DFT results

crystal; symmetry; functional; remark; result
wurtzite boron phosphide; P6_3mc; r2SCAN meta-GGA; -; "unit cell volume (4 atoms) 46.72 Å³; volume per atom 11.68 Å³"
Cu3PS4; P63mc; r2SCAN+rVV10; -; "volume of the unit cell 270.9 Å³; number of atoms in the cell 16; volume per atom 16.93 Å³"
Ta3Rh; Pm-3n; HSE06 hybrid DFT; -; "volume of the conventional unit cell 135.0 Å³; number of atoms in the cell 8"
HfAuGa; F-43m; PET-OMAD-S (machine-learned potential); -; unit cell volume (Z = 4) 237.4 Å³
titanium orthosilicate; Imm2; PET-OMAD-S+D3(BJ) (machine-learned potential); -; "unit-cell volume (24 atoms) 493.8 Å³; volume per atom 20.58 Å³"
Y3Cu11; Immm; r2SCAN meta-GGA; -; "volume of the unit cell (Z = 2) 432.6 Å³; volume per atom 15.45 Å³"
Hf2ZrCu; P4/mmm; SevenNet-0 (machine-learned potential); -; "unit-cell volume 79.74 Å³; number of formula units Z 1"
BaCdPt2Ga; I-4m2; HSEsol; -; "unit cell volume (10 atoms) 219.5 Å³; volume per atom 21.95 Å³"
SrLiBiTe3; P2_1/m; PET-OMAD-S (machine-learned potential); -; cell volume (12 atoms) 382.7 Å³
AlSnSe2; I4/mcm; HSE06 hybrid DFT; -; "unit-cell volume 426.4 Å³; number of atoms in the cell 16"
Co2NiAl4; R-3m; r2SCAN meta-GGA; -; "conventional cell volume (hexagonal axes) 266.7 Å³; number of atoms in the cell 21; volume per atom 12.70 Å³"
PdAl31Bi16Sb16; C2; r2SCAN+rVV10; -; "unit-cell volume (128 atoms) 3889 Å³; volume per atom 30.38 Å³"
Cd6SeTe5; Cm; PET-MAD-S 1.6 (machine-learned potential); -; "volume of the unit cell 818.6 Å³; number of formula units Z 2"
SrY7Mo8F48; P-1; r2SCAN+U; -; "volume of the conventional unit cell 1162 Å³; number of atoms in the cell 64"
C10H8N2O6V2Zn; P-1; r2SCAN+rVV10; -; volume of the conventional unit cell (58 atoms) 609.6 Å³
GdVO3; Pnma; MACE-MPA-0 (machine-learned potential); not the ground state; "cell volume 238.7 Å³; number of formula units Z 4"
Ca2Mg3Cu; R-3m; PET-OMAD-S (machine-learned potential); -; unit cell volume (hexagonal axes, Z = 3) 439.3 Å³
BaReO3; P6_3mc; DFT (PBEsol); -; "conventional cell volume 152.9 Å³; number of atoms in the cell 10"
Cd2ZrScBi2; P-4m2; DFT (PBEsol); -; "volume of the conventional unit cell 147.7 Å³; number of atoms in the cell 6; volume per atom 24.61 Å³"
KBa2NPo; Cmcm; r2SCAN meta-GGA; -; "volume of the conventional unit cell (20 atoms) 690.0 Å³; volume per atom 34.50 Å³"
Hg2GeO4; Fddd; PBE+D3(BJ); -; cell volume (Z = 8) 841.7 Å³
Eu2ZnGe2OS6; P-421m; optB88-vdW; -; "volume of the conventional unit cell (24 atoms) 540.5 Å³; volume per atom 22.52 Å³"
W6Ni7; R-3m; SevenNet-0 (machine-learned potential); -; "cell volume V (hexagonal axes) 507.2 Å³; number of formula units Z 3"
t-selenium; -; MACE-MPA-0+D3(BJ) (machine-learned potential); -; unit cell volume (3 atoms) 86.15 Å³
Ag2HgBr4; Fmm2; r2SCAN meta-GGA; -; "cell volume (28 atoms) 898.4 Å³; volume per atom 32.09 Å³"
GaAl3N4; Cm; DFT (PBE); -; "volume of the unit cell 349.2 Å³; number of formula units Z 4"
β-silver tetraiodomercurate; -; r2SCAN+rVV10; -; "unit-cell volume (14 atoms) 508.5 Å³; volume per atom 36.32 Å³"
CaAl2P2; P6_3/mmc; HSE06 hybrid DFT; -; "conventional cell volume 213.1 Å³; number of formula units Z 2; volume per atom 21.31 Å³"
Rh4AgCu; Amm2; HSE06 hybrid DFT; -; volume of the unit cell (Z = 2) 167.3 Å³
PdAu; Pm-3m; DFT (PBEsol); -; "volume of the conventional unit cell (Z = 1) 31.57 Å³; volume per atom 15.79 Å³"
Ti2CO; I4_1/amd; HSE06 hybrid DFT; -; unit cell volume (16 atoms) 157.2 Å³
Ni2TaAl; Fm-3m; LAK; -; "unit cell volume (Z = 4) 216.0 Å³; volume per atom 13.50 Å³"